DFT results

A pair made of a Ga substitutional on Si and a B substitutional on Si in α-quartz SiO₂ was studied in HSE06 hybrid DFT (remark: shallow levels aren't counted), where its lowest stable charge equals -2 e. Rb₃Na₃MgBr₈ [R3̄m, #166] was studied in r2SCAN+rVV10, where its field gradient Vzz (Rb) equals -5.04 ×10²¹ V/m², its field gradient's asymmetry (Rb) equals 0.01, its quadrupole coupling size (Rb) equals 16.3 MHz, its highest NQR line (Rb) equals 8.14 MHz, its field gradient Vzz (Na) equals 0.32 ×10²¹ V/m² and its field gradient's asymmetry (Na) equals 0.16. Within r2SCAN+rVV10 with HSE06 band edges, AgInSe₂ (110) (I4̄2d) grown on RbH (100) (Fm3̄m), coincidence cell 3 is found to have a valence offset (film less substrate) of -0.411 eV and a conduction offset (film less substrate) of -3.43 eV. Li₃AgNp₂S₆ [C2/m, #12] was studied in r2SCAN meta-GGA, where its largest spin moment within a sphere equals 2.88 μB. Within HSE06 hybrid DFT, AgGaSe₂ (103) (I4̄2d) grown on AgGaS₂ (103) (I4̄2d) (remark: not checked against measurements) is found to have a valence offset (film less substrate) of 0.47 eV and a conduction offset (film less substrate) of -0.41 eV. KPbSeI [R3m, #160] was studied in PBE0, where its theoretical smallest direct gap equals 3.684 eV. Within r2SCAN meta-GGA, Y2Cu4GeSi3 [P-4m2] is found to have an interband ε2 (3 eV) of 14 and an interband ε2 (5 eV) of 9.1. Cu₂HgGeTe₃S [Cm, #8] was studied in r2SCAN+rVV10, where its mean on site force constant (Cu) equals 68 N/m, its mean on site force constant (Hg) equals 63 N/m, its mean on site force constant (Ge) equals 163 N/m, its mean on site force constant (Te) equals 124 N/m and its mean on site force constant (S) equals 130 N/m. Within r2SCAN meta-GGA, La2Fe2Sn2C [C2/m] is found to have a net magnetic moment of 0.00 μB/atom. ZnSnF6 [Fm-3m] was studied in r2SCAN meta-GGA, where its electrons per atom (filled shells, Zn 3d) equals 9.9, its band centre from the valence band top (filled shells, Zn 3d) equals -2.25 eV, its electrons per atom (filled shells, Sn 5s) equals 0.5, its band centre from the valence band top (filled shells, Sn 5s) equals -6.39 eV, its electrons per atom (filled shells, Sn 5p) equals 0.6 and its band centre from the valence band top (filled shells, Sn 5p) equals -3.56 eV. FeCu3Zn4 [P4/mmm] was studied in r2SCAN meta-GGA, where its log moment slope with log volume equals 0.68 and its hydrostatic bulk modulus equals 133 GPa. Within r2SCAN+rVV10, LaYS3 [Pnma] (remark: without LO-TO splitting) is found to have a highest zone-center phonon frequency of 345 cm-1.